First-principles data

r2SCAN+U gives fresnoite-type Rb2V3O8 (remark: the magnetic order is undecided) a magnetic moment per formula unit of 1.00 μB.
r²SCAN predicts that LiHfNiAl in F-43m has a magnetic moment per formula unit of 0.00 μB.